Computed values

| Compound | Space group | Functional | Remark | Total spin moment [μB per formula unit] |
|---|---|---|---|---|
| neodymium osmium aluminum boride NdOs2Al2B | P4/mmm, no. 123 | r²SCAN | another spin order may be lower | 3.42 |
| MnRhPtAl | F-43m | r²SCAN | another spin order may be lower | 4.94 |
| Gd3In intermetallic | Pm-3m, no. 221 | r²SCAN | - | 23.30 |
| ZrSeS | P3m1, no. 156 | r2SCAN+D4 | - | 0.00 |
| BaMo2As2 | R-3 | r2SCAN+rVV10 | - | 0.00 |
| scandium molybdenum oxide ScMo2O6 | P42/mnm, no. 136 | r²SCAN | - | 3.00 |
| Ba2CdBi2 intermetallic | Cmc21, no. 36 | r2SCAN+rVV10 | - | 0.00 |
| Fe2Co7 | P-62m | PBEsol | another spin order may be lower | 15.27 |
| Nd3Si6N11 | P21/c, no. 14 | r²SCAN | 4f moments left out | 0.00 |
| Pu2Fe intermetallic | P-62m, no. 189 | PBEsol | doubtful; another spin order may be lower | 9.29 |
| LiLa2NiO5 | Ima2 | r²SCAN | - | 0.00 |
| LaCoZn6 intermetallic | P4/mmm, no. 123 | vdW-DF-cx | not the ground state; doubtful | 0.67 |
| Ba2La2Cu2HgSiO10 | Fmm2, no. 42 | r²SCAN | - | 0.00 |
| cesium bromide CsBr2 | I4/mmm, no. 139 | r2SCAN+rVV10 | - | 0.00 |
| VAuGa | P-62m | HSE06 | not the ground state | 2.64 |
| vanadium cadmium iodide VCdI4 | C2/m, no. 12 | LDA | other calculations of this phase find no net moment | 3.00 |